When CaSO4 (space group Pmn21) is calculated with r2SCAN+rVV10, the volume of the conventional unit cell (12 atoms) is 150.6 Å³ and the volume per atom is 12.55 Å³.

We ran DFT (r2SCAN) on Cu3VSe4 (space group P-43m) and found that its volume of the conventional unit cell (8 atoms) is 173.9 Å³ and its volume per atom is 21.74 Å³.

When InAl5P2As4 (space group P3m1, trigonal) is calculated with MS1, the volume of the conventional unit cell (Z = 1) is 277.9 Å³.

When strontium rhodium arsenide (Sr2Rh3As) (space group R-3m, rhombohedral) is calculated with DFT (r2SCAN), the volume of the conventional unit cell (hexagonal axes, Z = 3) is 339.7 Å³.

When delta′-NbN (space group P63/mmc) is calculated with MACE-MPA-0 (machine-learned potential), the volume of the conventional unit cell (4 atoms) is 43.48 Å³.

When Ca2DyCoSb3 (space group Pnma) is calculated with DFT-PBE, the volume of the conventional unit cell (Z = 4) is 772.2 Å³ and the volume per atom is 27.58 Å³.

When RhSn (space group C2/m) is calculated with PET-MAD-S 1.6 (machine-learned potential), the volume of the conventional unit cell is 138.1 Å³ and the number of atoms in the cell is 8.

We ran BEEF-vdW on pyrite-type nickel diselenide (space group Pa-3, cubic) and found that its volume of the conventional unit cell (12 atoms) is 217.9 Å³.

When Zr3C2 (space group P-3m1) is calculated with DFT (r2SCAN), the volume of the conventional unit cell is 78.65 Å³ and the number of atoms in the cell is 5.

We ran DFT-PBE on rock-salt stannous sulfide and found that its volume of the conventional unit cell (8 atoms) is 200.1 Å³ and its volume per atom is 25.01 Å³.

We ran PET-OMat-S (machine-learned potential) on the Cr-Ru compound Cr3Ru (space group Cmcm, orthorhombic) and found that its volume of the conventional unit cell is 196.2 Å³ and its number of formula units Z is 4.

When titanium tungsten nitride (TiWN) (space group Imma, orthorhombic) is calculated with hybrid DFT (HSE06), the volume of the conventional unit cell (12 atoms) is 141.5 Å³.

When RhAsS (space group P2_13, cubic) is calculated with r2SCAN+rVV10, the volume of the conventional unit cell (12 atoms) is 194.2 Å³.

When chalcopyrite zinc silicon diphosphide is calculated with revTPSS, the volume of the conventional unit cell (Z = 4) is 302.7 Å³.

When In2AsP (space group P3m1, trigonal) is calculated with PET-MAD-S 1.6 (machine-learned potential), the volume of the conventional unit cell is 324.3 Å³ and the number of formula units Z is 3.

We ran rVV10 on SnZr2Se3Te3 (space group Cm, monoclinic) and found that its volume of the conventional unit cell is 534.0 Å³, its number of formula units Z is 2 and its volume per atom is 29.67 Å³.